DFT results

r2SCAN run on rhombohedral NaSbN₂ in R-3m, No. 166 finished: density = 5.71 g/cm^3
r2SCAN run on tetragonal TbW₄C₄ in I4/m, No. 87 finished: density = 13.86 g/cm^3, formation energy with respect to competing phases = 75 meV atom⁻¹, total density of states (TDOS) at E_F = 0.43 per eV per atom
r2SCAN run on rhombohedral AuGaTe in R3m, No. 160 finished: density = 7.15 g/cm^3, formation energy with respect to competing phases = 175 meV atom⁻¹, atomisation energy per atom = 2.97 eV per atom
PBE run on tetragonal LaMgSi₂ in I4₁/amd, No. 141 finished: density = 4.21 g/cm^3, formation energy with respect to competing phases = -29 meV atom⁻¹, atomisation energy per atom = 4.29 eV per atom, total density of states (TDOS) at E_F = 0.25 per eV per atom
r2SCAN+U run on alpha-MnF₄ finished: density = 3.61 g/cm^3, formation energy with respect to competing phases = -104 meV atom⁻¹
PBE run on BaLaSc2O5 in P4/mmm finished: density = 5.49 g/cm^3, formation energy with respect to competing phases = 18 meV atom⁻¹, atomisation energy per atom = 6.55 eV per atom, total density of states (TDOS) at E_F = 0.21 per eV per atom
r2SCAN run on trigonal ordered K₀.₅Li₀.₅BeAs in P-3m1, No. 164 finished: density = 3.14 g/cm^3, atomisation energy per atom = 3.17 eV per atom
r2SCAN+D4 run on monoclinic GaHCl₂ in C2/c, No. 15 finished: density = 2.64 g/cm^3